With r²SCAN, of the electrons alone, at long wavelengths, we obtain for Ba₃Al₂As₄ (space group Pnma) a refractive index (RI) of 2.906 and an optical anisotropy Δn of 0.102.

With r²SCAN, of the electrons alone, at long wavelengths, we obtain for normal spinel magnesium aluminate a refractive index (RI) of 1.700 and an optical anisotropy Δn of 0.000. As measured, it has a refractive index of 1.72 (mean index).

With r²SCAN, of the electrons alone, at long wavelengths, we obtain for BiTeO3F (space group P21) a refractive index (RI) of 2.124 and an optical anisotropy Δn of 0.075.

With r²SCAN, of the electrons alone, at long wavelengths, we obtain for Y2CI2 (space group R-3m) a refractive index (RI) of 2.779 and an optical anisotropy Δn of 0.605.